{"compound": "Rh2 Sb1 Sc1", "space_group": "#139", "method": "r2SCAN", "hull distance [meV atom⁻¹]": 25, "E_coh [eV per atom]": 5.23, "electronic density of states at the Fermi level N(EF) [per eV per atom]": 0.37, "bare electronic specific heat coefficient γ [mJ/(mol K²)]": 3.44, "ρ [g cm⁻³]": 9.41, "SOC-corrected formation energy [eV per atom]": -0.859}
{"compound": "La3 Mg2 Sn4", "space_group": "#12", "method": "r2SCAN", "hull distance [meV atom⁻¹]": 27, "E_coh [eV per atom]": 3.87, "electronic density of states at the Fermi level N(EF) [per eV per atom]": 0.42, "bare electronic specific heat coefficient γ [mJ/(mol K²)]": 8.91, "ρ [g cm⁻³]": 6.00, "SOC-corrected formation energy [eV per atom]": -0.733}
{"compound": "Ca5 La1 Zn6", "space_group": "#65", "method": "r2SCAN", "hull distance [meV atom⁻¹]": 20, "E_coh [eV per atom]": 2.19, "electronic density of states at the Fermi level N(EF) [per eV per atom]": 0.64, "bare electronic specific heat coefficient γ [mJ/(mol K²)]": 18.1, "ρ [g cm⁻³]": 4.09}
{"compound": "Ir1 La4 Pd1 Te2", "space_group": "#10", "method": "r2SCAN+rVV10", "hull distance [meV atom⁻¹]": 56, "E_coh [eV per atom]": 5.53, "electronic density of states at the Fermi level N(EF) [per eV per atom]": 0.76, "bare electronic specific heat coefficient γ [mJ/(mol K²)]": 14.32, "ρ [g cm⁻³]": 7.55, "SOC-corrected formation energy [eV per atom]": -1.272}
{"compound": "Ge1 V1 Y1", "space_group": "#129", "method": "r2SCAN", "hull distance [meV atom⁻¹]": 69, "E_coh [eV per atom]": 4.88, "electronic density of states at the Fermi level N(EF) [per eV per atom]": 0.39, "bare electronic specific heat coefficient γ [mJ/(mol K²)]": 2.79, "ρ [g cm⁻³]": 6.05}
{"compound": "Cs1 I8 Pu1 Rb2", "space_group": "#10", "method": "r2SCAN+rVV10", "hull distance [meV atom⁻¹]": 24, "E_coh [eV per atom]": 2.85, "electronic density of states at the Fermi level N(EF) [per eV per atom]": 0.34, "bare electronic specific heat coefficient γ [mJ/(mol K²)]": 9.7, "ρ [g cm⁻³]": 4.98, "SOC-corrected formation energy [eV per atom]": -1.365}
{"compound": "η-Ti3Cu3O", "method": "r2SCAN", "hull distance [meV atom⁻¹]": 5, "E_coh [eV per atom]": 4.99, "electronic density of states at the Fermi level N(EF) [per eV per atom]": 0.61, "bare electronic specific heat coefficient γ [mJ/(mol K²)]": 10.15, "ρ [g cm⁻³]": 6.68}
{"compound": "Ag1 La1 Pd2", "space_group": "#59", "method": "r2SCAN", "hull distance [meV atom⁻¹]": 64, "E_coh [eV per atom]": 4.33, "electronic density of states at the Fermi level N(EF) [per eV per atom]": 0.42, "bare electronic specific heat coefficient γ [mJ/(mol K²)]": 4.00, "ρ [g cm⁻³]": 9.29}
{"compound": "Bi1 La4 Sb2", "space_group": "#122", "method": "r2SCAN+rVV10", "hull distance [meV atom⁻¹]": 10, "E_coh [eV per atom]": 4.85, "electronic density of states at the Fermi level N(EF) [per eV per atom]": 1.09, "bare electronic specific heat coefficient γ [mJ/(mol K²)]": 17.92, "ρ [g cm⁻³]": 7.25, "SOC-corrected formation energy [eV per atom]": -1.262}
{"compound": "Ag2 La1 Sn1", "space_group": "#225", "method": "r2SCAN", "hull distance [meV atom⁻¹]": 129, "E_coh [eV per atom]": 3.65, "electronic density of states at the Fermi level N(EF) [per eV per atom]": 0.43, "bare electronic specific heat coefficient γ [mJ/(mol K²)]": 4.08, "ρ [g cm⁻³]": 8.41, "SOC-corrected formation energy [eV per atom]": -0.412}
{"compound": "In2 Pt3 Sn1 Y3", "space_group": "#38", "method": "r2SCAN", "hull distance [meV atom⁻¹]": 0.0, "E_coh [eV per atom]": 5.31, "electronic density of states at the Fermi level N(EF) [per eV per atom]": 0.47, "bare electronic specific heat coefficient γ [mJ/(mol K²)]": 10.08, "ρ [g cm⁻³]": 10.23, "SOC-corrected formation energy [eV per atom]": -1.137}
{"compound": "Au1 Zn13", "space_group": "#12", "method": "r2SCAN", "hull distance [meV atom⁻¹]": 47, "E_coh [eV per atom]": 1.62, "electronic density of states at the Fermi level N(EF) [per eV per atom]": 0.21, "bare electronic specific heat coefficient γ [mJ/(mol K²)]": 6.7, "ρ [g cm⁻³]": 8.42, "SOC-corrected formation energy [eV per atom]": -0.009}
{"compound": "Sb3 Se8 V1", "space_group": "#166", "method": "r2SCAN+rVV10", "hull distance [meV atom⁻¹]": 8, "E_coh [eV per atom]": 3.30, "electronic density of states at the Fermi level N(EF) [per eV per atom]": 0.22, "bare electronic specific heat coefficient γ [mJ/(mol K²)]": 6.1, "ρ [g cm⁻³]": 5.64, "SOC-corrected formation energy [eV per atom]": -0.383}
{"compound": "Al3 Co1", "space_group": "#62", "method": "r2SCAN", "hull distance [meV atom⁻¹]": 16, "E_coh [eV per atom]": 4.23, "electronic density of states at the Fermi level N(EF) [per eV per atom]": 0.24, "bare electronic specific heat coefficient γ [mJ/(mol K²)]": 2.24, "ρ [g cm⁻³]": 4.14}
{"compound": "WNiPt", "space_group": "Imm2", "method": "r2SCAN", "hull distance [meV atom⁻¹]": 8, "E_coh [eV per atom]": 6.31, "electronic density of states at the Fermi level N(EF) [per eV per atom]": 0.54, "bare electronic specific heat coefficient γ [mJ/(mol K²)]": 3.81, "ρ [g cm⁻³]": 17.63, "SOC-corrected formation energy [eV per atom]": -0.198}
{"compound": "Al3 Cu10", "space_group": "#176", "method": "r2SCAN", "hull distance [meV atom⁻¹]": 0.0, "E_coh [eV per atom]": 4.01, "electronic density of states at the Fermi level N(EF) [per eV per atom]": 0.31, "bare electronic specific heat coefficient γ [mJ/(mol K²)]": 9.5, "ρ [g cm⁻³]": 7.63}
{"compound": "Ni1 Pb3 Tm5", "space_group": "#193", "method": "r2SCAN", "remark": "4f levels left out", "hull distance [meV atom⁻¹]": 8, "electronic density of states at the Fermi level N(EF) [per eV per atom]": 0.69, "bare electronic specific heat coefficient γ [mJ/(mol K²)]": 14.58, "ρ [g cm⁻³]": 11.02, "SOC-corrected formation energy [eV per atom]": -0.647}
{"compound": "Ca2 Cu1 Ni3 Si2", "space_group": "#156", "method": "r2SCAN", "hull distance [meV atom⁻¹]": 6, "E_coh [eV per atom]": 4.42, "electronic density of states at the Fermi level N(EF) [per eV per atom]": 0.45, "bare electronic specific heat coefficient γ [mJ/(mol K²)]": 8.40, "ρ [g cm⁻³]": 4.60}
{"compound": "Au1 Pt1 Sb1", "space_group": "#12", "method": "r2SCAN", "hull distance [meV atom⁻¹]": 112, "E_coh [eV per atom]": 4.06, "electronic density of states at the Fermi level N(EF) [per eV per atom]": 0.31, "bare electronic specific heat coefficient γ [mJ/(mol K²)]": 2.19, "ρ [g cm⁻³]": 14.14, "SOC-corrected formation energy [eV per atom]": -0.154}
{"compound": "Ba6 In1 Mg2", "space_group": "#69", "method": "r2SCAN", "hull distance [meV atom⁻¹]": 15, "E_coh [eV per atom]": 2.18, "electronic density of states at the Fermi level N(EF) [per eV per atom]": 0.88, "bare electronic specific heat coefficient γ [mJ/(mol K²)]": 18.72, "ρ [g cm⁻³]": 3.67}
{"compound": "Y2AsTe", "space_group": "P63/mmc", "method": "r2SCAN+rVV10", "hull distance [meV atom⁻¹]": 0.0, "E_coh [eV per atom]": 5.35, "electronic density of states at the Fermi level N(EF) [per eV per atom]": 0.44, "bare electronic specific heat coefficient γ [mJ/(mol K²)]": 4.20, "ρ [g cm⁻³]": 5.91, "SOC-corrected formation energy [eV per atom]": -1.783}
{"compound": "Bi1 Pd8 Sb2", "space_group": "#2", "method": "r2SCAN", "hull distance [meV atom⁻¹]": 11, "E_coh [eV per atom]": 4.03, "electronic density of states at the Fermi level N(EF) [per eV per atom]": 0.29, "bare electronic specific heat coefficient γ [mJ/(mol K²)]": 7.5, "ρ [g cm⁻³]": 11.33, "SOC-corrected formation energy [eV per atom]": -0.350}
{"compound": "Zn5Ga3Al3", "space_group": "C2", "method": "r2SCAN", "hull distance [meV atom⁻¹]": 107, "E_coh [eV per atom]": 2.32, "electronic density of states at the Fermi level N(EF) [per eV per atom]": 0.31, "bare electronic specific heat coefficient γ [mJ/(mol K²)]": 8.1, "ρ [g cm⁻³]": 5.61}
{"compound": "Pt3 Sb2", "space_group": "#72", "method": "r2SCAN", "hull distance [meV atom⁻¹]": 8, "E_coh [eV per atom]": 4.81, "electronic density of states at the Fermi level N(EF) [per eV per atom]": 0.25, "bare electronic specific heat coefficient γ [mJ/(mol K²)]": 2.95, "ρ [g cm⁻³]": 14.25, "SOC-corrected formation energy [eV per atom]": -0.330}
{"compound": "Ta4 W5", "space_group": "#164", "method": "r2SCAN", "hull distance [meV atom⁻¹]": 0.0, "E_coh [eV per atom]": 8.08, "electronic density of states at the Fermi level N(EF) [per eV per atom]": 0.59, "bare electronic specific heat coefficient γ [mJ/(mol K²)]": 12.51, "ρ [g cm⁻³]": 18.17, "SOC-corrected formation energy [eV per atom]": -0.110}
{"compound": "Au1 Ir3 La2 Sb4", "space_group": "#115", "method": "r2SCAN", "hull distance [meV atom⁻¹]": 60, "E_coh [eV per atom]": 5.02, "electronic density of states at the Fermi level N(EF) [per eV per atom]": 0.42, "bare electronic specific heat coefficient γ [mJ/(mol K²)]": 9.8, "ρ [g cm⁻³]": 11.33, "SOC-corrected formation energy [eV per atom]": -0.722}
{"compound": "Ba2 Cu3 In1", "space_group": "#69", "method": "r2SCAN", "hull distance [meV atom⁻¹]": 141, "E_coh [eV per atom]": 3.10, "electronic density of states at the Fermi level N(EF) [per eV per atom]": 0.69, "bare electronic specific heat coefficient γ [mJ/(mol K²)]": 9.72, "ρ [g cm⁻³]": 5.77}
{"compound": "La6GeSe4", "space_group": "Cmcm", "method": "r2SCAN+rVV10", "hull distance [meV atom⁻¹]": 68, "E_coh [eV per atom]": 5.48, "electronic density of states at the Fermi level N(EF) [per eV per atom]": 0.57, "bare electronic specific heat coefficient γ [mJ/(mol K²)]": 14.9, "ρ [g cm⁻³]": 6.23}
{"compound": "Co2 Ge1 Mg2", "space_group": "#127", "method": "r2SCAN", "hull distance [meV atom⁻¹]": 168, "E_coh [eV per atom]": 3.39, "electronic density of states at the Fermi level N(EF) [per eV per atom]": 0.80, "bare electronic specific heat coefficient γ [mJ/(mol K²)]": 9.40, "ρ [g cm⁻³]": 5.27}
{"compound": "O6 Os1 Ru1 Yb2", "space_group": "#12", "method": "r2SCAN", "hull distance [meV atom⁻¹]": 174, "E_coh [eV per atom]": 5.66, "electronic density of states at the Fermi level N(EF) [per eV per atom]": 0.76, "bare electronic specific heat coefficient γ [mJ/(mol K²)]": 18.0, "ρ [g cm⁻³]": 10.44, "SOC-corrected formation energy [eV per atom]": -2.129}
{"compound": "Al1 Pd2 Sn1 Sr1", "space_group": "#129", "method": "r2SCAN", "hull distance [meV atom⁻¹]": 108, "E_coh [eV per atom]": 4.12, "electronic density of states at the Fermi level N(EF) [per eV per atom]": 0.57, "bare electronic specific heat coefficient γ [mJ/(mol K²)]": 6.70, "ρ [g cm⁻³]": 6.82, "SOC-corrected formation energy [eV per atom]": -0.745}
{"compound": "Mg3Pd4In4", "space_group": "Immm", "method": "r2SCAN", "hull distance [meV atom⁻¹]": 69, "E_coh [eV per atom]": 3.34, "electronic density of states at the Fermi level N(EF) [per eV per atom]": 0.36, "bare electronic specific heat coefficient γ [mJ/(mol K²)]": 9.3, "ρ [g cm⁻³]": 7.64}